Task: estimate the DFT (PBEsol) result for Na2ZnSiO4 (C2221).
Answer: unit cell volume 409.1 Å³ and number of formula units Z 4

Q: What does r2SCAN+rVV10 give for cubic Zr(TeO3)2 (Pa-3)?
A: The unit cell volume (36 atoms) is 675.0 Å³ and the volume per atom is 18.75 Å³.

Task: estimate the SevenNet-0 (machine-learned potential) result for tetragonal barium lead titanium oxide (Ba2PbTiO6) (P4mm).
Answer: unit cell volume 150.8 Å³ and number of atoms in the cell 10

Q: What does DFT (LDA) give for hexagonal intermetallic Zr3Ga (P63/mmc)?
A: The conventional cell volume is 155.2 Å³ and the number of atoms in the cell is 8.

Task: estimate the hybrid DFT (HSE06) result for Mg2CuSi2 (P4/mbm).
Answer: unit cell volume (10 atoms) 166.6 Å³

Q: What does DFT (PBE) give for orthorhombic ruthenium vanadium tungsten oxide (RuV2WO10) (Pmn21)?
A: The unit cell volume (Z = 2) is 446.1 Å³.

Q: What does DFT (PBE) give for orthorhombic SnGeO4 (Cmmm)?
A: The unit-cell volume is 133.2 Å³, the number of formula units Z is 2 and the volume per atom is 11.10 Å³.

Task: estimate the GFN1-xTB (tight binding) result for alpha-tin.
Answer: unit cell volume (8 atoms) 275.5 Å³ and volume per atom 34.44 Å³